r2SCAN+rVV10 run on C36H20N10O10Pb2 (space group #2) finished: E_form = -0.15 eV/atom
r²SCAN run on Pd2SeS (space group P-4m2) finished: E_form = -0.40 eV/atom
BEEF-vdW run on intermetallic Ta2W3Ti4 (space group #164) finished: E_form = 0.07 eV/atom
HSEsol run on gamma′-Ni3Al (space group Pm-3m) finished: E_form = -0.49 eV/atom [measured: formation enthalpy = -0.397 eV/atom (298 K, Knudsen effusion mass spectrometry)]
r2SCAN+rVV10 run on La4AsSe3 (space group #65) finished: E_form = -2.20 eV/atom
r2SCAN+U run on iron chromium vanadium oxide Fe3CrV4O16 (space group #5) finished: E_form = -2.13 eV/atom
r2SCAN+rVV10 run on intermetallic Mg3Bi (space group #139), no spin finished: E_form = -0.09 eV/atom
r2SCAN+rVV10 run on C4H12N2O13Sr2 (space group P-1) finished: E_form = -1.11 eV/atom
optB88-vdW run on lithium zirconium selenide LiZrSe2 (space group #164) finished: E_form = -1.44 eV/atom
r²SCAN run on CaY2Ag3 (space group P4/mmm) finished: E_form = -0.31 eV/atom
r²SCAN run on Al2NP (space group R3m) finished: E_form = -0.83 eV/atom
r2SCAN+rVV10 run on C8H10F3N3O4 (space group #1) finished: E_form = -0.67 eV/atom